{"compound": "SnCsSbI6", "space_group": "P312, no. 149", "method": "r2SCAN+rVV10", "principal component of the electric field gradient at the antimony site [×10²¹ V/m²]": -0.38, "quadrupole asymmetry parameter for antimony": 0.00, "magnitude of e²qQ/h at the Sb site [MHz]": 4.93, "highest Sb NQR frequency [MHz]": 1.48, "principal component of the electric field gradient at the iodine site [×10²¹ V/m²]": 30.4, "quadrupole asymmetry parameter for iodine": 0.98}
{"compound": "C4H8Cl2CoO2", "space_group": "C2/c, no. 15", "method": "r2SCAN+rVV10", "principal component of the electric field gradient at the cobalt site [×10²¹ V/m²]": 8.96, "quadrupole asymmetry parameter for cobalt": 0.82, "magnitude of e²qQ/h at the Co site [MHz]": 90.9, "highest Co NQR frequency [MHz]": 18.1, "principal component of the electric field gradient at the oxygen site [×10²¹ V/m²]": -19.1, "quadrupole asymmetry parameter for oxygen": 0.65}